Calculated properties

MACE-MPA-0 (machine-learned potential) gives the Fe-Co-Ni compound Fe2Co3Ni3 in P-4m2 a unit cell volume of 90.01 Å³ and a number of formula units Z of 1.
DFT (r2SCAN) gives LuCuO2 in P63/mmc a unit cell volume (8 atoms) of 115.8 Å³.
PET-OMat-S (machine-learned potential) predicts that Cd2Hg3Se2Te3 in Imm2 has a unit cell volume (20 atoms) of 682.6 Å³.
DFT (PBEsol) predicts that cotunnite-type calcium dihydride has a unit cell volume of 136.8 Å³, a number of formula units Z of 4 and a volume per atom of 11.40 Å³.
DFT (PBEsol) gives Na2BrI in Imma a unit cell volume (32 atoms) of 939.8 Å³.
Stillinger-Weber (force field) predicts that Cd2SeTe in P3m1 has a unit cell volume of 122.9 Å³, a number of formula units Z of 1 and a volume per atom of 30.73 Å³.
DFT (r2SCAN) predicts that TiMoAl2 in Pmmm has a unit cell volume of 61.36 Å³, a number of atoms in the cell of 4 and a volume per atom of 15.34 Å³.
DFT (PBEsol) gives the Ta-Nb-W-Ru compound TaNb2W4Ru in R-3m a unit cell volume (hexagonal axes) of 384.9 Å³ and a number of atoms in the cell of 24.
MACE-MPA-0+D3(BJ) (machine-learned potential) gives HfLaNO2 in Pmma a unit cell volume (Z = 2) of 138.7 Å³.
DFT (r2SCAN) predicts that AuCuNiSn in Pmm2 has a unit cell volume (Z = 2) of 122.6 Å³.
DFT (r2SCAN) gives the La-Mg-Ni compound LaMg2Ni in Cmcm a unit cell volume of 357.0 Å³ and a number of formula units Z of 4.
r2SCAN+rVV10 predicts that CuK11Si12O12N12 in P1 has a unit cell volume (Z = 1) of 637.9 Å³.
r2SCAN+rVV10 predicts that francium chromium sulfide (Fr4CrS4) in P4_2/nmc has a unit cell volume of 668.9 Å³ and a number of atoms in the cell of 18.
PET-MAD-S 1.6 (machine-learned potential) predicts that Mg3NBi in Pm-3m has a unit cell volume of 85.06 Å³ and a number of atoms in the cell of 5.
PET-MAD-S 1.6 (machine-learned potential) predicts that gallium aluminum arsenide (GaAlAs2) in Pmm2 has a unit cell volume of 274.4 Å³, a number of formula units Z of 3 and a volume per atom of 22.87 Å³.
DFT (PBEsol) predicts that germanium(IV) selenide in I-42d has a unit cell volume of 322.0 Å³ and a number of atoms in the cell of 12.